DFT results

crystal	symmetry	theory	result	experimental value
In2Sn2Se5	C2/m, monoclinic	r2SCAN+rVV10 shifted to the HSE06 gap	n (E ∥ b, λ = 589 nm) 3.26; principal refractive index at 589 nm (44° from a) 3.22; RI at 589 nm (11° from the c axis) 4.61	-
Ag2CuMgF6	P21/c	r2SCAN shifted to the HSE06 gap	n (E ∥ b, λ = 589 nm) 1.59; principal refractive index at 589 nm (21° from a) 1.59; RI at 589 nm (16° from the c axis) 1.62	-
Li2HfI6	R-3, rhombohedral	r2SCAN shifted to the HSE06 gap + SOC	ordinary index no at 589 nm (E ⊥ c) 2.38; index of refraction along c at a wavelength of 589 nm 2.36	-
Ca2LaAgF8	I4/mmm	r2SCAN shifted to the HSE06 gap	ordinary index no at 589 nm (E ⊥ c) 1.54; index of refraction along c at a wavelength of 589 nm 1.55	-
Cs2PtBr4	P4/mmm, tetragonal	r2SCAN shifted to the HSE06 gap + SOC	ordinary index no at 589 nm (E ⊥ c) 1.87; index of refraction along c at a wavelength of 589 nm 1.68	-
Tl2OsCl6 (thallium hexachloroosmate)	C2/m, monoclinic	r2SCAN+rVV10 shifted to the HSE06 gap	refractive index at 589 nm nearly normal to the ab plane 1.87; principal refractive index at 589 nm (30° from a) 2.27; principal refractive index at 589 nm (30° from b) 2.43	-
K3Mn2Br3Cl4	Immm, orthorhombic	r2SCAN+U+rVV10 shifted to the HSE06 gap	real part of the refractive index for E ∥ a at 589 nm 1.75; n (E ∥ b, λ = 589 nm) 1.79; index of refraction along c at a wavelength of 589 nm 1.77	-
InGeBr3	Cmcm	r2SCAN+rVV10 shifted to the HSE06 gap	real part of the refractive index for E ∥ a at 589 nm 2.84; n (E ∥ b, λ = 589 nm) 2.73; index of refraction along c at a wavelength of 589 nm 2.99	-
Na4Y3USe8	R-3m, rhombohedral	r2SCAN+rVV10 shifted to the HSE06 gap	ordinary index no at 589 nm (E ⊥ c) 2.22; index of refraction along c at a wavelength of 589 nm 2.28	-
C4H10ClNO3	P21, monoclinic	r2SCAN+rVV10 shifted to the HSE06 gap	real part of the refractive index for E ∥ a at 589 nm 1.51; refractive index along c* at a wavelength of 589 nm 1.54; n (E ∥ b, λ = 589 nm) 1.57	-
Rb2Ti(BO3)2	R-3m, rhombohedral	r2SCAN shifted to the HSE06 gap	ordinary index no at 589 nm (E ⊥ c) 1.93; index of refraction along c at a wavelength of 589 nm 1.78	-
Sr3Lu(BO3)3	R-3, rhombohedral	r2SCAN shifted to the HSE06 gap	ordinary index no at 589 nm (E ⊥ c) 1.74; index of refraction along c at a wavelength of 589 nm 1.75	-
LiBa3Ru2O9	Cmcm, orthorhombic	r2SCAN shifted to the HSE06 gap	real part of the refractive index for E ∥ a at 589 nm 3.22; n (E ∥ b, λ = 589 nm) 2.93; index of refraction along c at a wavelength of 589 nm 3.92	-
Na2S2O6·2H2O	Pnma	r2SCAN shifted to the HSE06 gap	real part of the refractive index for E ∥ a at 589 nm 1.56; n (E ∥ b, λ = 589 nm) 1.57; index of refraction along c at a wavelength of 589 nm 1.58	refractive index 1.4953 (single listed value)
KCoIO6	P312, trigonal	r2SCAN shifted to the HSE06 gap	ordinary index no at 589 nm (E ⊥ c) 2.11; index of refraction along c at a wavelength of 589 nm 1.85	-
BiSF	P63mc	r2SCAN shifted to the HSE06 gap + SOC	ordinary index no at 589 nm (E ⊥ c) 3.15; index of refraction along c at a wavelength of 589 nm 3.44	-
CaGaAlSe4	P4/nbm, tetragonal	r2SCAN+rVV10 shifted to the HSE06 gap	ordinary index no at 589 nm (E ⊥ c) 2.49; index of refraction along c at a wavelength of 589 nm 2.67	-
RbAgBiCl6	C2, monoclinic	r2SCAN+rVV10 shifted to the HSE06 gap	principal refractive index at 589 nm (34° from a) 1.70; RI at 589 nm (38° from the c axis) 2.05; n (E ∥ b, λ = 589 nm) 2.15	-
Ca2NI	P63/mmc, hexagonal	r2SCAN shifted to the HSE06 gap	ordinary index no at 589 nm (E ⊥ c) 2.32; index of refraction along c at a wavelength of 589 nm 2.40	-
C8H7BrO3	C2/c, monoclinic	r2SCAN+rVV10 shifted to the HSE06 gap	n (E ∥ b, λ = 589 nm) 1.65; refractive index at 589 nm for light polarized almost perpendicular to the bc plane 1.87; RI at 589 nm (6° from the c axis) 1.98	-
CsAlSbH	R3m, rhombohedral	r2SCAN+rVV10 shifted to the HSE06 gap	ordinary index no at 589 nm (E ⊥ c) 3.04; index of refraction along c at a wavelength of 589 nm 2.47	-
LaCr4Am3O12	Pm, monoclinic	r2SCAN+U shifted to the HSE06 gap	RI at 589 nm (36° from the c axis) 2.30; principal refractive index at 589 nm (37° from a) 2.33; principal refractive index at 589 nm (11° from b) 2.38	-
AcCuZnP2	P3m1, trigonal	r2SCAN shifted to the HSE06 gap	ordinary index no at 589 nm (E ⊥ c) 4.35; index of refraction along c at a wavelength of 589 nm 4.55	-
CdBeO2	Pna21, orthorhombic	r2SCAN shifted to the HSE06 gap	real part of the refractive index for E ∥ a at 589 nm 1.99; n (E ∥ b, λ = 589 nm) 2.05; index of refraction along c at a wavelength of 589 nm 2.04	-
Rb2MnS2	Ibam, orthorhombic	r2SCAN+rVV10 shifted to the HSE06 gap	real part of the refractive index for E ∥ a at 589 nm 2.00; n (E ∥ b, λ = 589 nm) 1.99; index of refraction along c at a wavelength of 589 nm 2.12	-
Na3NdPm2Te6	C2/m, monoclinic	r2SCAN+rVV10 shifted to the HSE06 gap	refractive index along c* at a wavelength of 589 nm 2.82; real part of the refractive index for E ∥ a at 589 nm 3.15; n (E ∥ b, λ = 589 nm) 3.15	-
Sr3Si2P4	C2/c, monoclinic	r2SCAN+rVV10 shifted to the HSE06 gap	refractive index at 589 nm for light polarized almost perpendicular to the bc plane 3.22; RI at 589 nm (5° from the c axis) 3.22; n (E ∥ b, λ = 589 nm) 3.57	-
CdReO4F	C2/m	r2SCAN shifted to the HSE06 gap	principal refractive index at 589 nm (26° from a) 1.84; RI at 589 nm (45° from the c axis) 1.87; n (E ∥ b, λ = 589 nm) 1.87	-
TlPb2BrF4	P4/mmm, tetragonal	r2SCAN shifted to the HSE06 gap + SOC	ordinary index no at 589 nm (E ⊥ c) 2.10; index of refraction along c at a wavelength of 589 nm 2.03	-
CaYV2O6	P21, monoclinic	r2SCAN+U shifted to the HSE06 gap	index of refraction along c at a wavelength of 589 nm 2.34; n (E ∥ b, λ = 589 nm) 4.49; refractive index along a* (λ = 589 nm) 4.47	-
PbIn2SnCl6	R3, rhombohedral	r2SCAN+rVV10 shifted to the HSE06 gap	ordinary index no at 589 nm (E ⊥ c) 2.26; index of refraction along c at a wavelength of 589 nm 2.43	-
CsRb2MgCl5	Immm	r2SCAN+rVV10 shifted to the HSE06 gap	real part of the refractive index for E ∥ a at 589 nm 1.63; n (E ∥ b, λ = 589 nm) 1.62; index of refraction along c at a wavelength of 589 nm 1.63	-